DFT results

Crystal	Space group	Method	Result
RbCoC4O4	C2/c	r2SCAN	hole mass (along b) 18 m_e
NaTlSrF6	P-31c	r2SCAN	hole mass (in the ab plane) 17 m_e; hole mass (along c) 11 m_e
CaPtH₆	R3̄m	r2SCAN	hole mass (in the ab plane) 0.51 m_e; hole mass (along c) 0.44 m_e
Na₂AgPaTe₄	P2/m	r2SCAN+rVV10	hole mass (at 16° from a) 0.39 m_e; hole mass (along b) 0.85 m_e; hole mass (at 16° from the normal to the ab plane) 1.6 m_e
BiMnF₅	C2/c	r2SCAN+U	hole mass (along b) 3.4 m_e; hole mass (at 2° from c) 11 m_e
Na₃Fe(NH₃)(CN)₅·7H₂O	P1̄	r2SCAN+rVV10	hole mass (at 14° from a) 45 m_e
hexagonal gadolinium hydroxide	-	r2SCAN	hole mass (in the ab plane) 2.6 m_e; hole mass (along c) 0.72 m_e
ordered K₀.₅Na₀.₅TlI₂	P2/m	r2SCAN+rVV10	hole mass (at 3° from the normal to the ab plane) 0.52 m_e; hole mass (at 3° from a) 1.2 m_e; hole mass (along b) 1.3 m_e
Ba5O(PO4)3	P63/m	r2SCAN	hole mass (in the ab plane) 27 m_e; hole mass (along c) 6.0 m_e
YCrMoO₆	P3̄1c	r2SCAN+U	hole mass (in the ab plane) 8.7 m_e; hole mass (along c) 3.1 m_e
Hg₃HfO₂F₆	R3̄m	r2SCAN+rVV10	hole mass (in the ab plane) 1.7 m_e
RbSb₂Cl₇	P1̄	r2SCAN+rVV10	hole mass (at 19° from [1−1−1]) 2.7 m_e; hole mass (at 21° from b) 7.4 m_e; hole mass (at 24° from a) 12 m_e
CsAtCl₂	R3̄m	r2SCAN+rVV10	hole mass (in the ab plane) 2.0 m_e; hole mass (along c) 0.85 m_e
Mg30FeSnO32	P4/mmm	r2SCAN+U	hole mass (in the ab plane) 48 m_e; hole mass (along c) 1.0 m_e
CaMgSe₂	R3̄m	r2SCAN	hole mass (in the ab plane) 1.2 m_e; hole mass (along c) 0.35 m_e
K₄PtO₄	C2/m	r2SCAN	hole mass (along a) 17 m_e; hole mass (along b) 29 m_e
RbK5H6	C2/m	r2SCAN	hole mass (at 4° from the normal to the bc plane) 1.8 m_e; hole mass (at 4° from c) 1.8 m_e; hole mass (along b) 1.9 m_e
Cu₂ZnIn₂S₅	Cm	r2SCAN	hole mass (along b) 0.29 m_e; hole mass (along c) 1.5 m_e
K₄GeO₃(NH₂)₂	P2₁/c	r2SCAN	hole mass (along c) 6.3 m_e
BaSn₂VCl₈	P1̄	r2SCAN+U+rVV10	hole mass (at 13° from [110]) 43 m_e
YTeO3(NO3)	Cmce	r2SCAN+rVV10	hole mass (along a) 2.8 m_e; hole mass (along c) 3.4 m_e; hole mass (along b) 6.5 m_e
Y₃InO₆	R3̄	r2SCAN	hole mass (in the ab plane) 2.9 m_e; hole mass (along c) 7.0 m_e
Sm₂Cu(SO₄)₂(TeO₃)₂	P1̄	r2SCAN	hole mass (at 10° from b) 40 m_e
Na2GeOS2	Cmc21	r2SCAN	hole mass (along a) 1.3 m_e; hole mass (along c) 2.4 m_e; hole mass (along b) 2.8 m_e